Simulation summary

- Rb2MgSiSe4 in C2: r2SCAN+rVV10 E_f -1.22 eV per atom
- MgAuSb in P63/mmc: GGA-PBE E_f -0.18 eV per atom
- TiTa2W in Fm-3m: r2SCAN+rVV10 E_f -0.01 eV per atom
- CaAlSiH in P3m1: GGA-PBEsol E_f -0.43 eV per atom
- PtCuBe5 in P-6m2: r2SCAN meta-GGA E_f -0.24 eV per atom
- Heusler Co2FeIn in Fm-3m: SevenNet-l3i5 (machine-learned potential) E_f 0.02 eV per atom
- Ga5AlP2NAs3 in Pm: GGA-PBE (remark: doubtful: it includes the strain energy of another functional's geometry) E_f -0.26 eV per atom
- Cs2O in Pbcn: GGA-PBE E_f -0.91 eV per atom; vs measured: Cs2O (R-3m): formation enthalpy = -82.1 kcal/mol (298 K)
- Cs2SO4 in P-3m1: r2SCAN meta-GGA E_f -2.01 eV per atom; vs measured: Cs2SO4 (II, Pnma): formation enthalpy = -339.38 kcal/mol, or -2.1024 eV/atom (single crystal)
- TaTiMoP3 in P3m1: GGA-PBE E_f -0.89 eV per atom
- CdAlCl4 in P-1: r2SCAN+rVV10 E_f -1.58 eV per atom
- YSbBr6 in R-3: r2SCAN+rVV10 E_f -1.35 eV per atom
- ordered GeS0.5Se0.25Te0.25 in Cm: GGA-PBEsol E_f -0.21 eV per atom
- LaAl2Si2 in P-3m1: GGA-PBEsol E_f -0.42 eV per atom
- NaSnN in P63mc: GGA-PBEsol E_f -0.18 eV per atom
- TaWAl6 in Cmmm: PW91 E_f -0.22 eV per atom
- GdScRh2 in P4/mmm: GGA-PBE E_f -0.49 eV per atom
- ordered In0.5Al0.125Ga0.375Sb in I-4m2: GGA-PBEsol E_f -0.08 eV per atom
- Fe2CoPdB4 in Pm: PET-OMat-S (machine-learned potential) E_f -0.22 eV per atom
- Cs4ICl3 in Im-3m: DFT-LDA E_f -2.06 eV per atom
- Mg3Pd3GeSb2 in P3m1: r2SCAN meta-GGA E_f -0.58 eV per atom
- CaNi5Si3 in Cm: r2SCAN meta-GGA E_f -0.36 eV per atom
- Cs2SnBr4Cl2 in I4/mmm: PET-OMat-S (machine-learned potential) E_f -1.51 eV per atom
- CaCuO2 in P4/mmm: DFT-LDA E_f -2.20 eV per atom
- Y4Ga3 in P4/mmm: r2SCAN meta-GGA E_f -0.57 eV per atom
- CuI-V: HSE06+D3 E_f -0.26 eV per atom; vs measured: CuI (F-43m): formation enthalpy = -67.8 kJ/mol (298.15 K)
- Rb3PSe4 in R3c: r2SCAN meta-GGA E_f -1.02 eV per atom
- TcRhSi2 in P21: GGA-PBE E_f -0.64 eV per atom
- GeHf2O6 in C222: GGA-PBE E_f -2.72 eV per atom
- CsNbN2 in Fd-3m: r2SCAN+rVV10 E_f -1.04 eV per atom
- AgScOBr in Pmmn: r2SCAN+rVV10 E_f -2.10 eV per atom
- PtSbAs in P213: r2SCAN meta-GGA E_f -0.54 eV per atom